ZnCo2In (P4/mmm); r2SCAN meta-GGA; unit cell volume (4 atoms) 52.39 Å³
cubic MnTi2O4; CHGNet 0.3.0 (machine-learned potential); cell volume (Z = 8) 646.6 Å³; volume per atom 11.55 Å³